Calculated properties

Task: estimate the DFT-HSE06 result for trigonal Sn2Ba in P-3m1.
Answer: volume of the conventional unit cell 107.1 Å³, number of atoms in the cell 3 and volume per atom 35.69 Å³

Task: estimate the DFT-PBEsol result for cubic InNiRuZr in F-43m.
Answer: cell volume 255.0 Å³ and number of formula units Z 4

Task: estimate the DFT-PBEsol result for rhombohedral Zn3Sr3SiGe2 in R32.
Answer: conventional cell volume (hexagonal axes, 27 atoms) 641.1 Å³

Q: What does rev-vdW-DF2 give for trigonal NbMoSe2Te2 in P3m1?
A: The conventional cell volume is 140.9 Å³ and the number of formula units Z is 1.

Q: What does DFT-HSE06 give for tetragonal W4La2SiGe3C2 in I4mm?
A: The cell volume is 399.7 Å³ and the number of formula units Z is 2.

Task: estimate the DFT-r2SCAN result for rhombohedral Sn4BiAc3O14 in R-3m.
Answer: conventional cell volume (hexagonal axes) 958.3 Å³ and number of atoms in the cell 66

Task: estimate the AM05 result for Ca3WO6 in P21/c.
Answer: conventional cell volume 255.2 Å³ and number of atoms in the cell 20

Q: What does SCAN give for orthorhombic perovskite barium titanate?
A: The unit cell volume (Z = 2) is 129.1 Å³ and the volume per atom is 12.91 Å³.

Q: What does DFT-HSE06 give for rhombohedral barium zirconium borate in R-3c?
A: The unit cell volume (hexagonal axes, Z = 6) is 791.4 Å³.

Task: estimate the rigid-ion Morse (force field) result for orthorhombic Sr2BaSiO5 in Fmmm.
Answer: conventional cell volume 1126 Å³, number of formula units Z 8 and volume per atom 15.64 Å³

Q: What does r2SCAN+rVV10 give for rhombohedral Al2GaScLu4O12 in R3?
A: The conventional cell volume (hexagonal axes) is 683.9 Å³ and the number of atoms in the cell is 60.

Q: What does DFT-r2SCAN give for LaCuO3 in P21/c?
A: The cell volume V is 300.0 Å³ and the number of formula units Z is 4.

Task: estimate the r2SCAN+U result for rhombohedral Ni3TlK2F12 in R-3m.
Answer: unit cell volume (hexagonal axes) 806.8 Å³, number of formula units Z 3 and volume per atom 14.94 Å³

Q: What does PET-OMAD-S (machine-learned potential) give for rock-salt germanium selenide?
A: The volume of the conventional unit cell is 172.0 Å³, the number of atoms in the cell is 8 and the volume per atom is 21.50 Å³.

Task: estimate the DFT-HSE06 result for trigonal Al3Y9SO2 in P-3m1.
Answer: conventional cell volume (Z = 1) 340.4 Å³

Task: estimate the r2SCAN+D3 result for cubic copper nitride in Pm-3m.
Answer: unit cell volume (4 atoms) 53.48 Å³ and volume per atom 13.37 Å³

Task: estimate the HSE03 result for orthorhombic AuAg2Ti in Fmmm (remark: doubtful).
Answer: unit cell volume 283.0 Å³ and number of atoms in the cell 16

Q: What does DFT-r2SCAN give for rhombohedral Mg2AlSbO6 in R3?
A: The volume of the unit cell (hexagonal axes) is 300.5 Å³ and the number of formula units Z is 3.

Task: estimate the DFT-r2SCAN result for monoclinic Rb2AsSnH in P21/m.
Answer: unit cell volume (Z = 2) 318.4 Å³

Task: estimate the DFT-r2SCAN result for monoclinic BiInPd6Ba2 in C2/m.
Answer: unit cell volume 490.6 Å³ and number of formula units Z 2

Q: What does DFT-r2SCAN give for monoclinic Gd8Nb7O32P in C2?
A: The unit cell volume (96 atoms) is 1212 Å³.

Q: What does EAM (force field) give for TiAl3-type Ni3Ta?
A: The unit cell volume (8 atoms) is 94.83 Å³ and the volume per atom is 11.85 Å³.

Task: estimate the DFT (LDA) result for tetragonal LuSiGeTaO8 in I-4m2.
Answer: unit cell volume (24 atoms) 264.6 Å³

Task: estimate the DFT-PBEsol result for Ta5WV4 in P4/mmm.
Answer: conventional cell volume (Z = 1) 156.1 Å³

Q: What does DFT-PBEsol give for trigonal Al4AsP3 in P3m1?
A: The unit cell volume is 168.4 Å³ and the number of formula units Z is 1.

Q: What does optB88-vdW give for MgZn2-type Os2Sc?
A: The conventional cell volume (12 atoms) is 200.9 Å³.

Q: What does r2SCAN+D3(BJ) give for anatase titanium dioxide?
A: The cell volume is 135.7 Å³ and the number of atoms in the cell is 12.

Q: What does DFT (LDA) give for HfZr3Si4 in Pm?
A: The unit cell volume is 134.5 Å³, the number of formula units Z is 1 and the volume per atom is 16.82 Å³.

Task: estimate the DFT-r2SCAN result for trigonal Cd4BeMgSe6 in P3m1.
Answer: unit cell volume 318.6 Å³ and number of atoms in the cell 12

Q: What does DFT-r2SCAN give for rhombohedral Rh4CuLi3O8 in R-3m?
A: The cell volume V (hexagonal axes, 48 atoms) is 462.7 Å³.

Q: What does DFT-r2SCAN give for tetragonal Co2La2GeSi in P4mm?
A: The cell volume V is 122.9 Å³, the number of formula units Z is 1 and the volume per atom is 20.48 Å³.

Q: What does DFT-PBEsol give for tetragonal SnAlMg6 in P4/mmm?
A: The volume of the conventional unit cell (Z = 1) is 170.5 Å³.